CoGaAlO4 in P4_1 by r²SCAN+U => bulk modulus B0 214 GPa
NbV2Pd8 in C2/m by r²SCAN => ρλ figure of merit along the worst transport axis 27.5 ×10⁻¹⁶ Ω m²
tetragonal ZrO2(001) deposited on cubic GeTe(100) by r²SCAN+rVV10 => W_sep 0.518 J m⁻², minimum atom–atom distance between film and substrate 1.91 Å, interface dipole barrier -0.398 eV
Cu6Zn2Al in C2/m by r²SCAN => bulk modulus B0 143 GPa